Simulation summary

Formula	Symmetry	Functional	Result	experiment
Sn2Ni2Gd	P4/nmm, No. 129	r²SCAN	Vzz(Gd) 3.58 ×10²¹ V/m²; gadolinium electric field gradient (EFG) asymmetry parameter 0.05; modulus of the gadolinium nuclear quadrupole coupling e²Qq/h 110 MHz; position of the highest-frequency peak in the gadolinium NQR spectrum 55.0 MHz	-
PtMnF6	R-3, No. 148	r²SCAN	mass per unit volume 5.69 g/cc; energy relative to the most stable decomposition products -10 meV per atom; E_coh per atom 3.88 eV atom⁻¹	density = 5.64 g/cm³ (LiSbF6 type, powder)